Computed values

compound & symmetry & theory & remark & result \\
\hline
DyMoB4 & Pbam & r2SCAN with spin–orbit coupling & The undoped crystal's own electrons and holes change the coefficient by 10 μV/K or more up to 10¹⁸ per cm³ at 300 K, up to 10¹⁹ at 600 K and up to 10²⁰ at 900 K, and the second set's often at heavier doping and lower temperature too. Those values, of which some even have their sign reversed, hang on the gap, and on giving electrons and holes the same relaxation time. r2SCAN usually makes a gap too narrow. In the DFT code and without spin-orbit coupling, HSE06 gives these bands a gap of 0.49 eV & intrinsic Seebeck coefficient at 300 K 48 uV/K; intrinsic Seebeck coefficient at 600 K 9 uV/K; intrinsic Seebeck coefficient at 900 K -13 uV/K \\
monoclinic Tl2PbZrSe4 & C2/c & r2SCAN with spin–orbit coupling & The undoped crystal's own electrons and holes change the coefficient by 10 μV/K or more up to 10¹⁸ per cm³ at 900 K, and the second set's often at heavier doping and lower temperature too. Those values hang on the gap, and on giving electrons and holes the same relaxation time. r2SCAN usually makes a gap too narrow. HSE06 gives these bands a gap of 0.82 eV & S (undoped, highest-σ direction, 300 K) 175 uV/K; S (undoped, highest-σ direction, 600 K) 120 uV/K; S (undoped, highest-σ direction, 900 K) 151 uV/K; S (undoped, second-best conducting axis, 300 K) 75 uV/K; S (undoped, second-best conducting axis, 600 K) 72 uV/K; S (undoped, second-best conducting axis, 900 K) 100 uV/K \\